Simulation summary

At the optB86b-vdW level, KNbOBr₄ (C2) shows a total spin moment of 0.00 μB per formula unit.